Simulation summary

Cs2CdTe2 (Ibam) by GGA-PBEsol -> average volume per atom 44.1 Å³ per atom
Li₁₂As₂BiP (#44), uniaxial [010] strain of -1.2% by GGA-PBEsol -> average volume per atom 16.6 Å³ per atom
CuAgHgSiTe₄ (#82) by r²SCAN -> average volume per atom 29.7 Å³ per atom
Cs2KMnF6 (Fm-3m) by r2SCAN+rVV10 -> average volume per atom 18.0 Å³ per atom